Computed values

| Compound | Symmetry | Theory | Remark | Highest-frequency Γ mode without LO–TO splitting [cm^-1] |
|---|---|---|---|---|
| LiRhO2 | R-3m | PBE | without LO-TO splitting | 832 |